First-principles data

Crystal & Space group & Case & Method & Surface ionization energy [eV] \\
\hline
Ni2GeO4 & Fd-3m & (100) surface, ending in half a plane of Ni2O4 over Ge, from the bulk band edges & hybrid DFT (HSE06) & 8.25 \\
(100)-oriented Al₃B₂As₅ surface & Imm2, No. 44 & 7.4 Å thick film & DFT (PBEsol) & 5.20 \\
(010)-oriented Zn₂MnTa₂O₈ surface & C2/c, No. 15 & terminated by 4 O over 2 O, from the bulk band edges & r²SCAN+U & 5.99 \\
(101)-oriented Mg₂SnSiP₄ surface & I4̄, No. 82 & terminated by half a plane of P over Mg, from the bulk band edges & hybrid DFT (HSE06) & 5.58 \\
(001)-oriented K₂NaAgAl₄S₈ surface & P2₁/c, No. 14 & - & r²SCAN+rVV10 & 5.21 \\
(401̄)-oriented Si₂SeS₃ surface & Cm, No. 8 & terminated by S over S, from the bulk band edges & r²SCAN+rVV10 & 6.33 \\
(010)-oriented CaCoTe₂O₈ surface & Cmmm, No. 65 & terminated by 2 O over CaCoTe₂O₄, from the bulk band edges & hybrid DFT (HSE06) & 7.39 \\
(112)-oriented Al₂AsP surface & P4̄m2, No. 115 & - & DFT (r2SCAN) & 5.76 \\
(011)-oriented SbN₂F₅ surface & Immm, No. 71 & terminated by F over F and SbF, from the bulk band edges & r²SCAN+rVV10 & 10.91 \\
Gd3NTe3 & Pnma & (100) surface & DFT (r2SCAN) & 5.01 \\
ZnSO4 & I-4 & (100) surface & DFT (r2SCAN) & 8.70 \\
(0001)-oriented C₁₈H₆Ca₃O₁₂ surface & R3̄, No. 148 & terminated by Ca over 3 O, from the bulk band edges & r²SCAN+rVV10 & 7.89 \\